r2SCAN meta-GGA predicts that BaAuRhP2 (I-4m2) has a unit-cell volume of 214.3 Å³ and a number of formula units Z of 2. MACE-MPA-0 (machine-learned potential) predicts that LaAg2 (P6/mmm) has a volume of the conventional unit cell of 75.06 Å³ and a number of formula units Z of 1. r2SCAN meta-GGA predicts that LaY3Te4O4 (C2) has a cell volume (Z = 2) of 517.1 Å³ and a volume per atom of 21.54 Å³. r2SCAN+D3(BJ)-ATM predicts that YScAl2O6 (Pmn21) has a cell volume of 194.1 Å³ and a number of atoms in the cell of 20. r2SCAN meta-GGA predicts that Ta4FeIr3 (I4/mmm) has a cell volume (16 atoms) of 247.1 Å³. DFT (PBEsol) gives B2NP (P3m1) a volume of the conventional unit cell (4 atoms) of 34.77 Å³. PBE+D3(BJ) gives NbWSe4 (P-3m1) a volume of the unit cell (Z = 2) of 246.2 Å³. MACE-MPA-0 (machine-learned potential) predicts that hexagonal LaCl3 has a cell volume V of 218.8 Å³ and a number of atoms in the cell of 8. r2SCAN meta-GGA predicts that Nb5Ag3 (Cmm2) has a conventional cell volume of 282.8 Å³ and a number of atoms in the cell of 16. r2SCAN meta-GGA gives BaSnGe3O9 (P-6c2) a unit cell volume of 428.1 Å³ and a number of atoms in the cell of 28. EAM (force field) predicts that Fe3Co2 (Fmmm) has a volume of the conventional unit cell (20 atoms) of 229.0 Å³ and a volume per atom of 11.45 Å³. r2SCAN meta-GGA gives Cs2Nb3F9 (C2/m) a unit cell volume (56 atoms) of 1103 Å³. r2SCAN+rVV10 gives Hg2Cd3SeS4 (I-4m2) a volume of the unit cell of 518.0 Å³, a number of atoms in the cell of 20 and a volume per atom of 25.90 Å³. HSE06 hybrid DFT gives NaHHfF6 (P1) a volume of the conventional unit cell (Z = 1) of 128.3 Å³ and a volume per atom of 14.26 Å³. MACE-MPA-0 (machine-learned potential) gives In3O4Cl (P4/mmm) a unit cell volume of 123.7 Å³ and a number of formula units Z of 1. r2SCAN+rVV10 predicts that Na3Pr2NdSe6 (C2/m) has a cell volume (Z = 2) of 652.1 Å³. r2SCAN meta-GGA gives Rb3RhH6 (Fm-3m) a cell volume of 657.0 Å³ and a number of atoms in the cell of 40. MACE-MPA-0 (machine-learned potential) gives In3AlO6 (R3) a volume of the unit cell (hexagonal axes) of 357.0 Å³ and a number of formula units Z of 3. r2SCAN+rVV10 gives Cs2S2 (Immm) a cell volume (Z = 2) of 331.8 Å³. r2SCAN meta-GGA gives Sc2CoIr (Fm-3m) a volume of the conventional unit cell of 258.4 Å³ and a number of formula units Z of 4. r2SCAN meta-GGA gives ThCuAu2 (Pmmn) a conventional cell volume (Z = 2) of 165.7 Å³. r2SCAN meta-GGA predicts that Co5SiB2 (I4/mcm) has a volume of the unit cell of 295.7 Å³, a number of atoms in the cell of 32 and a volume per atom of 9.240 Å³. HSE06 hybrid DFT predicts that Cs2MgPbS4 (I-42m) has a conventional cell volume of 498.1 Å³ and a number of formula units Z of 2. r2SCAN meta-GGA gives CrRu (Pm-3m) a volume of the unit cell (Z = 1) of 26.71 Å³. r2SCAN meta-GGA gives Ir4Si3 (P-3m1) a cell volume V of 397.6 Å³ and a number of atoms in the cell of 28. r2SCAN meta-GGA predicts that CoCu2Ga7 (P4/mnc) has a conventional cell volume of 584.4 Å³, a number of atoms in the cell of 40 and a volume per atom of 14.61 Å³. DFT (PBEsol) predicts that PtAg5 (P-3m1) has a volume of the conventional unit cell (6 atoms) of 97.24 Å³ and a volume per atom of 16.21 Å³. r2SCAN meta-GGA predicts that CsBaNb2S6 (P-3m1) has a unit cell volume of 511.2 Å³ and a number of atoms in the cell of 20. rev-vdW-DF2 gives Pd3AlPb2I2 (Imm2) a unit-cell volume of 422.0 Å³ and a number of atoms in the cell of 16. r2SCAN meta-GGA predicts that Hf2AlSi3 (Amm2) has a unit-cell volume of 198.0 Å³ and a number of atoms in the cell of 12. r2SCAN meta-GGA gives Ba3O2(O2) (Cmcm) a unit-cell volume of 534.8 Å³ and a number of atoms in the cell of 28. DFT (PBEsol) predicts that Fe4PbSi3 (R3) has a cell volume (hexagonal axes, 24 atoms) of 301.7 Å³ and a volume per atom of 12.57 Å³.